Simulation summary

Compound & Space group & Functional & Unit cell volume (24 atoms) [Å³] \\
\hline
hafnium molybdenum nitride (HfMo$_{2}$N$_{3}$) & C2/m & PET-MAD-S 1.6 (machine-learned potential) & 255.9 \\